Calculated properties

Q: What does r2SCAN give for the 119Sn Mössbauer parameters of Ni$_{12}$GaSn$_{3}$ (P4/mmm)?
A: The mean isomer shift δ with respect to CaSnO$_{3}$ or SnO$_{2}$ is 1.41 mm/s.

Task: estimate the r2SCAN result for the 119Sn Mössbauer parameters of Sr$_{2}$Mg$_{12}$Sn$_{7}$ (P-3).
Answer: mean isomer shift δ with respect to CaSnO$_{3}$ or SnO$_{2}$ 1.82 mm/s

Q: What does r2SCAN give for the 119Sn Mössbauer parameters of Cu$_{4}$CdZnSn$_{2}$S$_{8}$ (P-42m)?
A: The mean isomer shift δ with respect to CaSnO$_{3}$ or SnO$_{2}$ is 1.63 mm/s.

Q: What does r2SCAN give for the 119Sn Mössbauer parameters of Ca$_{5}$Pt$_{2}$Sn$_{5}$ (C2/m)?
A: The mean isomer shift δ with respect to CaSnO$_{3}$ or SnO$_{2}$ is 2.04 mm/s.

Q: What does r2SCAN give for the 119Sn Mössbauer parameters of Sr$_{2}$InSn$_{5}$ (Immm)?
A: The mean isomer shift δ with respect to CaSnO$_{3}$ or SnO$_{2}$ is 2.36 mm/s.

Q: What does r2SCAN give for the 119Sn Mössbauer parameters of SrAlSn$_{3}$ (I4mm)?
A: The mean isomer shift δ with respect to CaSnO$_{3}$ or SnO$_{2}$ is 2.24 mm/s.

Task: estimate the r2SCAN result for the 119Sn Mössbauer parameters of Hf$_{2}$CoCuSn$_{2}$ (P3m1).
Answer: mean isomer shift δ with respect to CaSnO$_{3}$ or SnO$_{2}$ 1.45 mm/s

Q: What does r2SCAN give for the 119Sn Mössbauer parameters of Ni$_{12}$InSn$_{3}$ (P4/mmm)?
A: The mean isomer shift δ with respect to CaSnO$_{3}$ or SnO$_{2}$ is 1.41 mm/s.

Task: estimate the r2SCAN result for the 119Sn Mössbauer parameters of Y$_{3}$NiSn$_{7}$ (Amm2).
Answer: mean isomer shift δ with respect to CaSnO$_{3}$ or SnO$_{2}$ 2.16 mm/s

Task: estimate the r2SCAN result for the 119Sn Mössbauer spectrum of Ba2Zn4GaSn3 (P-4m2).
Answer: mean isomer shift δ with respect to CaSnO$_{3}$ or SnO$_{2}$ 1.93 mm/s

Task: estimate the r2SCAN result for the 119Sn Mössbauer parameters of SrSn$_{4}$(PO$_{4}$)$_{6}$ (R-3).
Answer: mean isomer shift δ with respect to CaSnO$_{3}$ or SnO$_{2}$ -0.28 mm/s

Task: estimate the r2SCAN+rVV10 result for the 119Sn Mössbauer parameters of Cs$_{2}$HgSn$_{3}$Se$_{8}$ (P2$_{1}$2$_{1}$2$_{1}$).
Answer: mean isomer shift δ with respect to CaSnO$_{3}$ or SnO$_{2}$ 1.60 mm/s